r²SCAN+rVV10 predicts that monoclinic Ce1 K1 Na1 O6 Te1 (C2) (NM calculation) has a density of 3.96 g/cm³ and a cohesive energy of 4.72 eV/atom.